Simulation summary

Calculations on electrons in Tl$_{3}$V$_{5}$O$_{14}$ in P31m, #157 with r²SCAN + SOC yield a Seebeck coefficient at 900 K (doping 1e+18 per cm³) of -780 μV/K, a Seebeck coefficient at 900 K (doping 1e+19 per cm³) of -582 μV/K, a Seebeck coefficient at 900 K (doping 1e+20 per cm³) of -383 μV/K and a Seebeck coefficient at 900 K (doping 1e+21 per cm³) of -181 μV/K. With LAK, we obtain for hafnium zirconate in P4/nmm, #129 (remark: doubtful: it includes the strain energy of another functional's geometry) an energy of formation of -3.80 eV/atom. Calculations on NaCa$_{2}$BiO$_{5}$ in Immm, #71 with mBJ yield a calculated band gap of 2.83 eV. With DFT-r2SCAN, we obtain for MgNi6Sb in Pmm2 a calculated band gap with spin-orbit coupling of 0.00 eV.